Computed values

| compound | space group | method | remark | result |
|---|---|---|---|---|
| ScGa2Al3 | P4/mmm, tetragonal | r²SCAN | - | unit cell volume (12 atoms) 200.3 Å³ |
| CdSb2 | Pa-3, cubic | MS-B86bl | - | unit cell volume 342.1 Å³; number of formula units Z 4 |
| ScGaN2 | P4/nmm, tetragonal | r²SCAN | - | unit cell volume (8 atoms) 83.87 Å³ |
| Ta3MoRh2Co2 | Fmm2, orthorhombic | GAM | - | unit cell volume 473.0 Å³; number of atoms in the cell 32 |
| SrB6 (strontium boride) | Pm-3m, cubic | GGA-PBE | - | unit cell volume 73.80 Å³; number of atoms in the cell 7 |
| YLu2F3Br6 | C2/m, monoclinic | HSE06+D3(BJ) | - | unit cell volume 647.4 Å³; number of atoms in the cell 24 |
| Tl2UBr6 | P-1, triclinic | r²SCAN+rVV10 | - | unit cell volume 306.4 Å³; number of atoms in the cell 9; volume per atom 34.05 Å³ |
| AuAlS2 | P6_3/mmc, hexagonal | r²SCAN | - | unit cell volume 155.1 Å³; number of atoms in the cell 8 |
| Co2(AsO4)F | I4_1/amd, tetragonal | r²SCAN | - | unit cell volume 390.4 Å³; number of atoms in the cell 32 |
| Ca10N4Se3S | P1, triclinic | r²SCAN | - | unit cell volume 387.5 Å³; number of atoms in the cell 18 |
| Hf2CuIn | P4/mmm, tetragonal | HSE | - | unit cell volume (4 atoms) 77.05 Å³; volume per atom 19.26 Å³ |
| CaIr2Ge2 | Fmmm, orthorhombic | r²SCAN | - | unit cell volume (20 atoms) 358.6 Å³; volume per atom 17.93 Å³ |
| La3RhPd2Ga3 | P-62m, hexagonal | GGA-PBEsol | - | unit cell volume 185.6 Å³; number of formula units Z 1 |
| Ag2VPO6 | C2/m, monoclinic | GGA-PBEsol | - | unit cell volume 487.7 Å³; number of formula units Z 4 |
| Mn2FeZn | P4/mmm, tetragonal | HSE | doubtful: the cell isn't fully relaxed | unit cell volume (4 atoms) 57.25 Å³ |
| BaCdCu2Zn | F222, orthorhombic | HSE | - | unit cell volume 454.6 Å³; number of formula units Z 4; volume per atom 22.73 Å³ |